| compound | symmetry | theory | energy separation between the spin-up and spin-down valence band maxima [eV] | opposite-spin CBM relative to the overall CBM [eV] |
|---|---|---|---|---|
| MnPo2O6 | P21/c | r2SCAN+U | 0.24 | 0.24 |